compound	method	high-frequency dielectric constant ε∞	ionic contribution to the dielectric constant	refractive index	birefringence magnitude	reflectivity below the band gap	αe [Å³ per formula unit]	experiment
α-AlF3	DFT (r2SCAN)	1.93	2.83	1.39	0.001	0.026	2.42	refractive index 1.38 (at 589 nm)